SrMnO(BO3) (No. 62), (100)-oriented surface, top layer O, then B
functional: r2SCAN+U
surface energy: 0.68 J/m²

Rh5Cu3Ga11 (No. 160), (11-20)-oriented surface
functional: r²SCAN
surface energy: 1.24 J/m²

ordered InP0.75As0.25 (No. 160), (11-20)-oriented surface, 8.4 Å slab
functional: HSE12
remark: doubtful: it includes the strain energy of another functional's geometry
surface energy: 0.65 J/m²

Cu2FeAlTe4 (No. 115), (114)-oriented surface
functional: r²SCAN
surface energy: 0.38 J/m²

GdFe4B (No. 191), (20-21)-oriented surface
functional: r²SCAN
surface energy: 2.24 J/m²

Pd3Pt2 (No. 139), (105)-oriented surface
functional: r²SCAN
surface energy: 1.61 J/m²

Ta3NbB (No. 63), (131)-oriented surface
functional: r2SCAN+rVV10
surface energy: 3.21 J/m²

YMn4Al8 (No. 139), (111)-oriented surface
functional: r²SCAN
surface energy: 1.56 J/m²

Ag2ZnSiS4 (No. 82), (110)-oriented surface
functional: r2SCAN+rVV10
surface energy: 0.74 J/m²

Ta6Ni7Sn7 (R3), (11-23) surface, no spin
functional: r²SCAN
surface energy: 1.89 J/m²

GdCuAl3 (No. 107), (110)-oriented surface
functional: r²SCAN
surface energy: 1.50 J/m²

NbNi3 (No. 59), (001)-oriented surface, 13.5 Å slab
functional: LDA
remark: doubtful: it includes the strain energy of another functional's geometry
surface energy: 2.85 J/m²

Heusler Cu2TiAl, (110)-oriented surface, top layer Cu2TiAl, then Cu2TiAl
functional: r²SCAN
surface energy: 1.96 J/m²

eta-diiron carbide, (010)-oriented surface, top layer Fe, then C
functional: r²SCAN
surface energy: 2.50 J/m²

Mg5Au4Ge (P4/mmm), (110) surface, 9.2 Å film
functional: HSE06
remark: doubtful: it includes the strain energy of another functional's geometry
surface energy: 0.85 J/m²

strontium aluminate (SrAl2O4) (No. 14), (010)-oriented surface
functional: r²SCAN
surface energy: 1.47 J/m²

AuCu3-type YSn3 (Pm-3m), (111) surface, ending in YSn3 over YSn3
functional: r²SCAN
surface energy: 0.44 J/m²

FeRh3Al4 (Im-3m), (110) surface
functional: r²SCAN
surface energy: 2.06 J/m²

Cr4Al11 (No. 2), (100)-oriented surface, top layer a half-occupied layer of Al, then Al and 2 Al
functional: r²SCAN
surface energy: 1.43 J/m²

bilayer calcium ruthenate (Ca3Ru2O7) (No. 13), (010)-oriented surface, top layer 2 O, then 2 O and 2 Ca
functional: r²SCAN
surface energy: 1.20 J/m²

GaAl3P2S3 (No. 4), (100)-oriented surface
functional: r²SCAN
surface energy: 0.58 J/m²

zinc tetrafluoroborate (Zn(BF4)2) (No. 15), (110)-oriented surface, top layer F, then B
functional: r2SCAN+rVV10
surface energy: 0.13 J/m²

BaMnB2O5 (No. 14), (001)-oriented surface, top layer Mn, then O
functional: r2SCAN+U
surface energy: 0.71 J/m²

SrLaO2(O2) (No. 8), (11-2)-oriented surface
functional: r²SCAN
remark: may be polar
surface energy: 0.63 J/m²

Mg5Al2Te8 (No. 119), (111)-oriented surface
functional: r²SCAN
remark: perhaps lowered by a distortion
surface energy: 0.41 J/m²

CoNi7Si8 (No. 2), (001)-oriented surface, spin polarization neglected
functional: r²SCAN
surface energy: 2.04 J/m²

TlPSeS2 (No. 71), (100)-oriented surface
functional: r2SCAN+rVV10
surface energy: 0.24 J/m²

CaCd3Ti2Sn2O12 (P1), (100) surface
functional: r²SCAN
surface energy: 1.24 J/m²

C14H12Br2N2Pb (No. 15), (20-1)-oriented surface, top layer Br (out of HBr), then H, H, H (out of HBr), PbC14N2H6, HBr, H, H, H, H, HBr and PbC14N2H6
functional: r2SCAN+rVV10
surface energy: 0.18 J/m²

V3P (I-4), (100) surface, 11.6 Å film
functional: PBEsol
surface energy: 2.91 J/m²

TiV5 (No. 2), (110)-oriented surface
functional: PBEsol
surface energy: 2.61 J/m²

La2NS (No. 194), (10-11)-oriented surface
functional: r²SCAN
surface energy: 0.90 J/m²